First-principles data

| Formula | Space group | Case | Method | Remark | Result |
|---|---|---|---|---|---|
| lithium ditungstate | P$\bar{1}$ | Mg incorporated on the Li sublattice, site 2i at 0.14 0.5 0.77 | HSE06 | further charges may be stable | E(+1/0) - E$_{VBM}$ 4.15 eV; E$_{CBM}$ - E(+1/0) 0.96 eV |
| Y$_{2}$OS$_{2}$ | P2$_{1}$/c | O vacancy | r2SCAN with HSE06 band edges | further charges may be stable | E(+2/+1) - E$_{VBM}$ 1.79 eV; E$_{CBM}$ - E(+2/+1) 1.79 eV; E(+1/0) - E$_{VBM}$ 2.64 eV; E$_{CBM}$ - E(+1/0) 0.94 eV |